First-principles data

Crystal, Symmetry, System, Functional, Remark, Result, experimental value
Al₅Sn, Cmmm, -, PET-MAD-S 1.6 (machine-learned potential), -, volume 17.7 Å³/atom, -
ScCoNiP₂, I4̄m2, -, r²SCAN, -, interband ε2 (0.5 eV) 44; interband ε2 (0.75 eV) 63; interband ε2 (1 eV) 35; interband ε2 (1.25 eV) 29; interband ε2 (1.5 eV) 30; interband ε2 (2 eV) 20, -
"silicon(100) with a platinum silicide overlayer, with Se segregation", -, -, r²SCAN, -, interface energy 0.71 J/m², -
CdZn₂S₂Se, I4̄m2, P = 2 GPa, HSE, -, computed band gap 2.54 eV, -
Y₂AuCuGe₂, P3m1, -, vdW-DF3-opt2, -, density of states within about 0.2 eV of the Fermi level 0.219 states/eV per atom, -
SrMg₅Ge₃, P4/nmm, -, r²SCAN, -, formation energy -0.45 eV/atom, -
a-Si₀.₃₆Al₀.₃₅Hf₀.₂₉OxNy (N/(N+O) = 0.2), -, -, r²SCAN+rVV10, a learned potential made the glass; this method failed its lab check; its conductivities tend to be low, Allen-Feldman thermal conductivity (100 K) 0.350 W/(m K); Allen-Feldman thermal conductivity (150 K) 0.514 W/(m K); Allen-Feldman thermal conductivity (200 K) 0.639 W/(m K); Allen-Feldman thermal conductivity (250 K) 0.734 W/(m K); Allen-Feldman thermal conductivity (400 K) 0.903 W/(m K); Allen-Feldman thermal conductivity (500 K) 0.962 W/(m K), -
CeAg₃Cl₇, Cm, -, r²SCAN+rVV10 shifted to the HSE06 gap, -, refractive index at long wavelengths 2.21; electronic permittivity 4.89; refractive index at 589 nm 2.32; birefringence at long wavelengths 0.073; birefringence at 589 nm 0.791; onset of direct absorption at 1 per μm 1.47 eV, -
Cs3GdSb2O6, P-3m1, -, r²SCAN, -, effective density of valence states at 300 K 1.4e+19 per cm³; distance to the next valence band of its spin 0.79 eV; distance to the valence top of the other spin 0.19 eV, -
ThPo₂Br₂, C2/m, at T = 300 K, r²SCAN+rVV10, -, median speed (heat carriers along the best direction) 1.0 km/s; median lifetime (heat carriers along the best direction) 11 ps, -
Y₃Co₈, Im3̄m, -, r²SCAN with spin–orbit coupling, -, "orbital moments (spins along a, Y) -0.006 μB", -
PtP2O7, P21/c, electrons, r²SCAN with spin–orbit coupling, -, Seebeck coefficient at 300 K (doping 1e+18 per cm³) -567 μV/K; Seebeck coefficient at 300 K (doping 1e+19 per cm³) -369 μV/K; Seebeck coefficient at 300 K (doping 1e+20 per cm³) -174 μV/K; Seebeck coefficient at 300 K (doping 1e+21 per cm³) -71 μV/K, -
K₂MgH₄, I4/mmm, "Cu_Mg, in equilibrium with the competing phases the host would decompose into", r²SCAN with HSE06 band edges, further charges may be stable, formation energy with Fermi level in mid gap 2.49 eV, -
CrMnNiGa, F4̄3m, -, r²SCAN, -, mean Bader charge (Cr) 0.40 e; mean Bader charge (Mn) 0.35 e; mean Bader charge (Ni) -0.56 e; mean Bader charge (Ga) -0.20 e, -
ε-Co₃N, -, "(101̄0) surface, Co₂N-terminated, with 2 Co beneath", r²SCAN, -, work function 4.42 eV, -
Zr₃SnB, Cmcm, -, r²SCAN, -, shear modulus 76.1 GPa; Young's modulus 189 GPa; Poisson ratio 0.24; density 6.74 g/cm³; hydrostatic bulk modulus 120 GPa; universal anisotropy index 0.47, -
ScZrCu4Al2, P4/mmm, -, r²SCAN, -, quadrupole coupling size (Zr) 5.39 MHz; highest NQR line (Zr) 1.62 MHz; field gradient Vzz (Cu) 0.73 ×10²¹ V/m²; field gradient's asymmetry (Cu) 0.83; quadrupole coupling size (Cu) 3.88 MHz; highest NQR line (Cu) 2.15 MHz, -
"a-HfO₂–largely disordered AuTi interface, with 4.5 interfacial O atoms per nm²", -, -, r²SCAN, a learned potential made the glass; this method failed its lab check, effective work function 4.108 eV, -
HfZr4N4, I4/m, "neutral Hf vacancy, Hf-rich", r²SCAN, -, unrelaxed formation energy 3.26 eV; change of net moment 0.0 μB, -
BaCu₂O₂, I4₁/amd, P = 9 GPa, r²SCAN, doubtful: the differences between the cells may be largely numerical noise or rounding, lowest optical phonon at the zone centre (negative if imaginary) 25.99 cm⁻¹, -
Sc₆MnZn₅, Immm, -, r²SCAN, -, mean spins with what they induce (Mn) 2.93 μB, -
Zr₃Te₂, I4/mmm, -, r²SCAN+rVV10, -, magnetic moment 0.00 μB/atom, -
Fm-3m Fe3Al(110) on Immm LiC(101), -, -, r²SCAN+rVV10, -, shortest distance across 1.84 Å; interface dipole 2.83 eV, -
La₂ZnCoO₆, R3̄, -, r²SCAN+U, -, energy above hull 0.0 meV/atom; density 7.13 g/cm³, -
γ-CuBr, F-43m, -, PBE0, -, computed least direct gap 2.84 eV, "band gap = 3.0 eV (zincblende, direct, approximate)"
V₂O₂(CN₂), P3̄m1, at T = 300 K, r²SCAN, -, median free path (heat carriers) 14 nm; median speed (heat carriers) 3.7 km/s; median lifetime (heat carriers) 3.2 ps, -
"Ba₀.₅Sr₀.₅Hf₀.₇₅Ti₀.₂₅O₃/BaₓPb₁₋ₓSnO₃ (x = 0.5) interface, strained to Ba₀.₅Pb₀.₅SnO₃ (001)", -, -, a dielectric-dependent hybrid with spin–orbit coupling, this method failed a lab check: barrier for electrons, electron barrier from the first layer into the second -1.415 eV, -
La₄PtPSe₂, P2/m, -, r²SCAN+rVV10, -, shear modulus 29.2 GPa; Young's modulus 77.1 GPa; Poisson ratio 0.32; density 6.96 g/cm³; hydrostatic bulk modulus 70.1 GPa; universal anisotropy index 0.42, -
SrCuGe₃, I4mm, -, HSE, -, volume 20.2 Å³/atom, -
Pb₃SeOI₂, Cm, -, GGA-PBEsol, doubtful, hole mass (harmonic mean over directions) 0.471 m_e, -
BaMn₂(P₂O₇)₂, P1̄, -, r²SCAN+U, -, elastic constant (C24) 3.6 GPa; elastic constant (C25) 1.5 GPa; elastic constant (C26) -21.4 GPa; elastic constant (C34) 3.6 GPa; elastic constant (C35) 1.4 GPa; elastic constant (C36) -8.2 GPa, -
Tb5YN4, P-3m1, -, GGA-PBEsol, 4f moments left out; the magnetic order is undecided, magnetic moment 0.00 μB/atom, -